DFT results

Crystal; Space group; System; Theory; Remark; Result
trigonal NaRbSeO3; P-3m1, No. 164; -; DFT-r2SCAN; -; "hole mass (in the ab plane) 40 m_e; hole mass (along c) 1.7 m_e"
GeS2; I-42d; +1% biaxial strain in the (100) plane; MS0; doubtful; hole mass (harmonic mean over directions) 0.759 m_e